{"formula": "ScHf5N5", "sg": "C2/m", "xc": "DFT-r2SCAN", "conventional cell volume [Å³]": 276.1, "number of formula units Z": 2}
{"formula": "Cm(OH)2F", "sg": "P21/m", "xc": "DFT-r2SCAN", "unit cell volume (12 atoms) [Å³]": 127.1}
{"formula": "AlPtBiSe4", "sg": "Pnma", "xc": "r²SCAN+rVV10", "volume of the conventional unit cell (28 atoms) [Å³]": 718.5}
{"formula": "Al2Ga2Rh3", "sg": "R-3m", "xc": "PET-OMat-S (machine-learned potential)", "unit cell volume (hexagonal axes) [Å³]": 317.8, "number of atoms in the cell": 21}
{"formula": "Hf3Co2Ni3", "sg": "P-62m", "xc": "MS-B86bl", "volume of the conventional unit cell [Å³]": 114.5, "number of atoms in the cell": 8, "volume per atom [Å³]": 14.31}
{"formula": "Co3Si2", "sg": "P-6m2", "xc": "DFT-PBEsol", "cell volume [Å³]": 57.42, "number of formula units Z": 1}
{"formula": "InLaTeO6", "sg": "P-31c", "xc": "DFT-r2SCAN", "unit-cell volume (Z = 2) [Å³]": 259.6}
{"formula": "Rh", "xc": "SCAN", "conventional cell volume (4 atoms) [Å³]": 53.92}
{"formula": "PmPo", "sg": "Fm-3m", "xc": "DFT-r2SCAN", "unit cell volume [Å³]": 270.4, "number of formula units Z": 4}
{"formula": "Sn2Ga2Y3", "sg": "C2/m", "xc": "r²SCAN+D3(BJ)", "unit cell volume (Z = 2) [Å³]": 341.0}
{"formula": "Mg4Ag6InHg", "sg": "P2/m", "xc": "DFT-HSE06", "unit cell volume [Å³]": 224.4, "number of formula units Z": 1}
{"formula": "Ti3GeO8", "sg": "Cm", "xc": "DFT-PBE", "unit cell volume [Å³]": 285.7, "number of atoms in the cell": 24}
{"formula": "RbC4N3", "sg": "P-1", "xc": "DFT-r2SCAN", "conventional cell volume (Z = 2) [Å³]": 308.6, "volume per atom [Å³]": 19.29}
{"formula": "Cd3BeSeTe3", "sg": "Cm", "xc": "PET-OMAD-S (machine-learned potential)", "unit cell volume [Å³]": 469.3, "number of atoms in the cell": 16, "volume per atom [Å³]": 29.33}
{"formula": "ZnCs2S2", "sg": "Ibam", "xc": "PBE+D3(BJ)", "unit cell volume (20 atoms) [Å³]": 630.6}
{"formula": "VCrCl4", "sg": "C2/c", "xc": "r²SCAN+U", "volume of the conventional unit cell (Z = 4) [Å³]": 555.8}